| Compound | Symmetry | Theory | Result |
|---|---|---|---|
| CsK2TaSe4 | Ama2 | r2SCAN+rVV10 | cell volume (Z = 4) 1161 Å³; volume per atom 36.28 Å³ |
| B1 InN | - | rev-vdW-DF2 | unit cell volume (8 atoms) 104.7 Å³ |